Calculated properties

r²SCAN predicts that Sc6Mg2O in Fm-3m has a magnetization M of 0.12 μB/atom.

r²SCAN gives CeIrIn in P-62m a magnetization M of 0.00 μB/atom.

r²SCAN+U gives tetragonal molybdenum dioxide a magnetization M of 0.67 μB/atom.

r²SCAN predicts that LaMnWO6 in Cc has a magnetization M of 0.44 μB/atom.

HSE predicts that V2MoO5 in C2/c has a magnetization M of 0.00 μB/atom.

r²SCAN+rVV10 gives SrMoF6 in R-3m a magnetization M of 0.25 μB/atom.

r²SCAN gives ordered La2Mg0.5Zn0.5 in P4/mmm a magnetization M of 0.29 μB/atom.

r²SCAN gives CaCrMnC2 in I-4m2 a magnetization M of 0.00 μB/atom.